DFT results

crystal; space group; method; result
rutile (TiO₂); -; PBE0; "conventional cell volume (6 atoms) 61.74 Å³; volume per atom 10.29 Å³"
Bi; Im-3m; r²SCAN+rVV10; "conventional cell volume 61.30 Å³; number of atoms in the cell 2; volume per atom 30.65 Å³"